{"compound": "NaBeP", "space_group": "P4/nmm", "system": "(100) surface, 5.6 Å film", "method": "DFT (PBEsol)", "surface energy [J/m²]": 0.71}
{"compound": "Mo3Se4", "space_group": "R-3", "system": "(10-11) surface", "method": "r2SCAN meta-GGA", "surface energy [J/m²]": 0.31}
{"compound": "tetragonal Ni₃Rh₄(001) surface", "space_group": "I4/mmm, no. 139", "method": "r2SCAN meta-GGA", "surface energy [J/m²]": 2.47}
{"compound": "hexagonal KN₁₆Nb₄Si₈(0001) surface", "space_group": "P6̄m2, no. 187", "method": "r2SCAN meta-GGA", "surface energy [J/m²]": 0.26}
{"compound": "tetragonal Co₄FeMn₃(101) surface", "space_group": "P4/mmm, no. 123", "system": "outermost layer half a plane of Fe, subsurface Co", "method": "r2SCAN meta-GGA", "surface energy [J/m²]": 2.48}
{"compound": "orthorhombic O₁₀Sr₅Ta₂(100) surface", "space_group": "Cmc2₁, no. 36", "method": "r2SCAN meta-GGA", "surface energy [J/m²]": 0.79}
{"compound": "Nb4CuGaC2", "space_group": "P-6m2", "system": "(11-20) surface, 4.7 Å film", "method": "DFT (PBEsol)", "surface energy [J/m²]": 2.69}
{"compound": "tetragonal Ba₃Sn₂(100) surface", "space_group": "P4₃2₁2, no. 96", "system": "6.5 Å slab", "method": "r2SCAN meta-GGA", "surface energy [J/m²]": 0.55}
{"compound": "orthorhombic CaIn₄Rh(100) surface", "space_group": "Pmma, no. 51", "system": "outermost layer half a plane of In, subsurface In and CaRhIn", "method": "r2SCAN meta-GGA", "surface energy [J/m²]": 1.02}
{"compound": "tetragonal CaF₄S₂Y₂(110) surface", "space_group": "I4/mmm, no. 139", "method": "r2SCAN meta-GGA", "surface energy [J/m²]": 0.75}
{"compound": "hexagonal yttrium arsenide(112̄2) surface", "space_group": "P6̄m2, no. 187", "method": "r2SCAN meta-GGA", "surface energy [J/m²]": 0.91}
{"compound": "orthorhombic GeLa₃S₂(100) surface", "space_group": "Immm, no. 71", "system": "8.5 Å slab", "method": "MS0", "remark": "doubtful: it includes the strain energy of another functional's geometry", "surface energy [J/m²]": 1.10}
{"compound": "cubic copper(I) perrhenate(111) surface", "space_group": "Fd3̄m, no. 227", "method": "r²SCAN+U+rVV10", "surface energy [J/m²]": 0.27}
{"compound": "tetragonal Se₄SiZn₂(100) surface", "space_group": "I4̄, no. 82", "method": "r²SCAN+rVV10", "surface energy [J/m²]": 0.59}
{"compound": "monoclinic AsP₃Sn₂Zn₂(110) surface", "space_group": "C2, no. 5", "method": "r2SCAN meta-GGA", "remark": "may be polar", "surface energy [J/m²]": 0.89}
{"compound": "orthorhombic CsCu₅Se₃(001) surface", "space_group": "Pmma, no. 51", "system": "outermost layer Cs, subsurface 2 Se", "method": "r2SCAN meta-GGA", "remark": "The ionisation energy lies outside the usual range, so it may be wrong", "surface energy [J/m²]": 0.36}